First-principles data

- orthorhombic CsK2AuO2 (Pnma): r²SCAN electronic part of the relative permittivity (ε_el) 3.42, ε_ionic 5.01, index of refraction (n) 1.85, double refraction 0.121, reflectance R (hν < E_g) 0.089, optical polarizability 15.2 Å³ per formula unit